DFT results

DFT (r2SCAN) predicts that KAgNpS3 [Cmcm] has a conduction-band effective mass along c of 2.3 m_0 and an electron effective mass along the a axis of 3.5 m_0.

r2SCAN+rVV10 gives KLiHgTe2 [I-4m2] an electron mass m* in the basal (ab) plane of 0.18 m_0 and a conduction-band effective mass along c of 0.11 m_0.

r2SCAN+rVV10 gives ordered Cd<sub>0.5</sub>Zn<sub>0.5</sub>Se [Pnma, No. 62] a m<sub>e</sub>* along b of 0.11 m_0, a conduction-band effective mass along c of 0.12 m_0 and an electron effective mass along the a axis of 0.12 m_0.

r2SCAN+rVV10 gives BaBS3 [P1] an effective electron mass at 20° to the [1−1−1] direction of 0.92 m_0, an effective electron mass at 12° to the [11−1] direction of 1.4 m_0 and an electron effective mass at 27° from the a axis of 1.9 m_0.

r2SCAN+rVV10 gives Cs<sub>3</sub>Ba<sub>2</sub>NpSe<sub>6</sub> [C2/m, No. 12] an electron effective mass along the a axis of 1.6 m_0 and a m<sub>e</sub>* along b of 26 m_0.

r2SCAN+rVV10 gives C7H6FNO [P21/c] a m<sub>e</sub>* along b of 1.6 m_0, an electron effective mass at 15° from the normal to the ab plane of 3.5 m_0 and an electron effective mass at 15° from the a axis of 7.4 m_0.

r2SCAN+rVV10 predicts that SiICl<sub>2</sub> [C2/m, No. 12] has an effective electron mass m*<sub>e</sub> (∥ [10−1]) of 1.3 m_0, a m<sub>e</sub>* along b of 2.9 m_0 and an effective electron mass at 8° to the [101] direction of 6.0 m_0.

DFT (r2SCAN) predicts that Li<sub>2</sub>BeGeO<sub>4</sub> [I-4, No. 82] has an electron mass m* in the basal (ab) plane of 0.57 m_0 and a conduction-band effective mass along c of 0.49 m_0.

DFT (r2SCAN) predicts that RaPb<sub>3</sub>F<sub>8</sub> [I4/mmm, No. 139] has an electron mass m* in the basal (ab) plane of 2.7 m_0 and a conduction-band effective mass along c of 0.86 m_0.

r2SCAN+rVV10 predicts that Pb<sub>3</sub>SeS<sub>2</sub> [C2/c, No. 15] has an effective electron mass along a* of 0.18 m_0, a m<sub>e</sub>* along b of 0.18 m_0 and a conduction-band effective mass along c of 0.19 m_0.

r2SCAN+rVV10 gives Pb<sub>2</sub>SeBr<sub>2</sub> [R-3m, No. 166] an electron mass m* in the basal (ab) plane of 0.23 m_0 and a conduction-band effective mass along c of 1.3 m_0.

r2SCAN+rVV10 predicts that Ba<sub>4</sub>In<sub>2</sub>Te<sub>2</sub>Se<sub>5</sub> [P4/mbm, No. 127] has an electron mass m* in the basal (ab) plane of 4.9 m_0 and a conduction-band effective mass along c of 1.1 m_0.

r2SCAN+rVV10 predicts that RbCrTe<sub>2</sub> [R3m, No. 160] has an electron mass m* in the basal (ab) plane of 0.34 m_0 and a conduction-band effective mass along c of 0.67 m_0.

r2SCAN+rVV10 gives Cs2U2PuTe6 [C2/m] a m<sub>e</sub>* along b of 0.90 m_0 and an electron effective mass at 3° from the a axis of 9.3 m_0.

r2SCAN+rVV10 predicts that SeF [P1, No. 1] has a conduction-band effective mass 6° off the bc-plane normal of 0.72 m_0, an effective electron mass at 13° to the [011] direction of 1.5 m_0 and an effective electron mass at 21° to the [01−1] direction of 4.2 m_0.

r2SCAN+U+rVV10 predicts that CsCo<sub>2</sub>SbBr<sub>8</sub> [R-3, No. 148] has an electron mass m* in the basal (ab) plane of 7.3 m_0.